Calculated properties

We ran DFT (r2SCAN) on RhPdNi2Ge2 (P4mm) and found that its cell volume (Z = 1) is 78.99 Å³.
When Mg4AsBr5 (#189) is calculated with PET-OMAD-S+D3(BJ) (machine-learned potential), the unit-cell volume is 274.3 Å³ and the number of atoms in the cell is 10.